Computed values

Calculations on KCaInCl6 in P-31c with r²SCAN+rVV10 yield an electron eff. mass (ab plane) of 1.0 m₀ and a c-axis electron effective mass of 1.6 m₀.

Calculations on triclinic Lu$_{11}$O$_{24}$Y$_5$ in P1, triclinic with DFT (r2SCAN) yield a conduction-band effective mass at 17° from the normal to the (001) plane of 0.48 m₀, a conduction-band effective mass at 17° to the b direction of 0.49 m₀ and an electron effective mass at 20° from the a axis of 0.50 m₀.

Calculations on RbBa2(N3)5 in P2/c with DFT (r2SCAN) yield an effective mass of electrons at an angle of 4° to [10$\bar{1}$] of 1.1 m₀, a b-axis electron effective mass of 2.0 m₀ and an electron effective mass at 24° from the normal to the bc plane of 4.0 m₀.

Calculations on tetragonal AgTe$_2$Tm with r²SCAN+rVV10 yield an electron eff. mass (ab plane) of 0.93 m₀ and a c-axis electron effective mass of 0.27 m₀.